MgVO2 (space group P2/m) / r2SCAN meta-GGA / theoretical density: 4.66 g/cm^3 / energy above the convex hull of competing phases: 24 meV atom⁻¹ / cohesive energy per atom: 5.61 eV per atom
Al2InScN4 (space group P2/m), under biaxial strain of -1% in the (001) plane / r2SCAN meta-GGA / average volume per atom: 10.0 Å3/atom
NiGaF6 (space group R-3) / r2SCAN+U / E_f: -2.35 eV per atom
InYI4 (space group C2/m) / r2SCAN+SOC / valence-band spin splitting: 0.00 meV / α (VB spin splitting): 0.00 eV Å / conduction-electron spin splitting: 0.00 meV / coefficient α of the linear-in-k spin splitting in the conduction band: 0.00 eV Å
IrRuNb6 (space group Pm-3) / r2SCAN meta-GGA / ħω_p: 4.71 eV / vF,rms: 5.36 ×10⁵ m/s / ρ·λ: 12.5 ×10⁻¹⁶ Ω m²
Sc4Pd2PtAg (space group R-3m) / r2SCAN meta-GGA / ρ × λ (worst axis): 12.4 ×10⁻¹⁶ Ω m²
Fm-3m SnTe(100) on F-43m InP(110) / r2SCAN+rVV10 with HSE06 band edges / VBO (SnTe − InP): 1.28 eV / CBO (SnTe − InP): 0.157 eV
CdHgNa2Br6 (space group R3) / r2SCAN+rVV10 / energy separation between the two highest valence bands: 0.00 eV
MnB4 (space group Pnnm) / r2SCAN meta-GGA / elastic modulus c11: 555 GPa / elastic modulus c12: 82.7 GPa / elastic modulus c13: 107 GPa / elastic modulus c22: 938 GPa / elastic modulus c23: 86.1 GPa / elastic modulus c33: 538 GPa
Li4PoO4 (space group Cmcm) / r2SCAN meta-GGA / electron mass parallel to the c-axis: 0.58 m₀ / me* along a: 2.4 m₀ / electron effective mass along the b axis: 2.5 m₀
monoclinic ZrO2 (space group P21/c), vacancy of O next to a vacancy of O / HSE06 hybrid DFT (remark: shallow levels aren't counted) / maximum stable defect charge q: 4 e / lowest stable charge state q_min: -2 e
Al5As3S3 (space group Pmm2), temperature: 300 K / r2SCAN meta-GGA / median velocity of phonons carrying heat along the worst-conducting direction: 1.7 km s⁻¹ / median τph (heat carriers, lowest-κ direction): 89 ps